DFT results

- BaAcO2Br [I4mm]: r²SCAN+SOC energy separation of the spin-split valence bands 20 meV, conduction-band spin splitting 5 meV, SOC-induced spin-splitting parameter α (conduction band) 0.25 eV Å
- La₆ZnGe₂S₁₄ [P3, trigonal]: r2SCAN meta-GGA average ħω_LO 28 meV
- CuSnGeTe3 [P21/m]: r²SCAN+rVV10 mean Bader charge on copper atoms 0.17 e, mean Bader charge on tin atoms 0.67 e, mean Bader charge on germanium atoms 0.44 e, mean Bader charge on tellurium atoms -0.43 e
- double perovskite LiLa₂MoO₆, u: 7.0, double counting: following, bands: pbesol, kelvin: 600: PBEsol+DMFT at 600 K with U = 7 eV share of the density of states projected onto magnetic ions at the poorer gap edge in dynamical mean-field theory (0 if there is no gap or a wide band sets it) 0.00 %
- TlBi₃O₄Br₂ [Amm2, orthorhombic]: r2SCAN meta-GGA electric field gradient Vzz at Tl -7.57 ×10²¹ V/m², asymmetry parameter η of the Tl EFG tensor 0.42, electric field gradient Vzz at O -6.19 ×10²¹ V/m², asymmetry parameter η of the O EFG tensor 0.16, magnitude of the O quadrupole coupling constant 3.83 MHz, position of the highest-frequency peak in the oxygen NQR spectrum 1.14 MHz
- Ba₂Cu₂O₅ [Pna2₁, orthorhombic], T/K = 600: r2SCAN meta-GGA lattice contribution to the thermal conductivity along a within one grain of size 100 nm 1.2 W m⁻¹ K⁻¹, b-axis lattice thermal conductivity of a single 100 nm grain 1.1 W m⁻¹ K⁻¹, κL along c in a single 100 nm grain 1.2 W m⁻¹ K⁻¹
- Na₂S₂O₇(100) slab [P-1, triclinic], O-terminated, with NaO beneath: r2SCAN meta-GGA height of occupied surface states above the valence-band maximum (VBM) 0.32 eV, average surface stress (fxx + fyy)/2 (positive in tension) 0.3 N/m
- Ti₂AsTe₂ [R-3m, rhombohedral]: r²SCAN+rVV10 mean atomic volume 23 Å³/atom